{"formula": "Al5FeHf", "sg": "P4/mmm", "xc": "PBEsol+DMFT", "electronic heat capacity coefficient γ [mJ/(mol K²)]": 8.008}